DFT results

Al2Sr3Ge2 in #71 was studied in PBEsol, where its density of states within about 0.2 eV of the Fermi level equals 0.296 states/eV per atom.